Simulation summary

Task: estimate the DFT (r2SCAN) result for MgAu8Ge2 (C2/m, #12).
Answer: real permittivity ε′ at 633 nm -19 and optical dielectric constant (imaginary part, 633 nm) 20

Task: estimate the vdW-DF2 result for As2Te3 (C2/m, #12) (remark: doubtful: a label or description may not fit the structure that was computed).
Answer: calculated band gap E_g 0.31 eV
In the lab, As2Te3 (monoclinic, C2/m) shows a band gap of 1.0 eV (0 K).

Task: estimate the DFT (r2SCAN) result for LiNbTe3O12 (P2, #3).
Answer: Nb quadrupolar coupling magnitude 12.7 MHz and highest nuclear quadrupole resonance frequency of niobium 2.01 MHz

Task: estimate the DFT (r2SCAN) result for BaMnRuAs2 (I-4m2, #119).
Answer: interband part of Im ε(ω) at a photon energy of 0.5 eV 13, interband part of Im ε(ω) at a photon energy of 0.75 eV 15, interband part of Im ε(ω) at a photon energy of 1 eV 16, interband part of Im ε(ω) at a photon energy of 1.25 eV 16, interband part of Im ε(ω) at a photon energy of 1.5 eV 15 and interband part of Im ε(ω) at a photon energy of 2 eV 12

Q: What does DFT (r2SCAN) give for Ba5Eu8Zn4O21 (I4/m, #87)?
A: The bulk modulus divided by modulus of rigidity is 2.27, the longitudinal acoustic velocity is 5.11 km/s, the S-wave velocity V_S is 2.69 km/s, the Debye sound velocity v_D is 3.01 km/s, the T_Debye is 365 K and the minimum lattice thermal conductivity is 0.97 W/m·K.

Task: estimate the r2SCAN+rVV10 result for MgIn12Bi6 (R-3m).
Answer: Bader partial charge averaged over Mg sites 1.50 e, Bader partial charge averaged over In sites 0.09 e and Bader partial charge averaged over Bi sites -0.43 e

Task: estimate the hybrid DFT (HSE06) result for CsLiPbSe2 (C2/m, #12).
Answer: calculated band gap E_g 2.18 eV

Q: What does hybrid DFT (HSE06) give for Bi2GeSe4 (R-3m, #166)?
A: The calculated band gap E_g is 0.86 eV.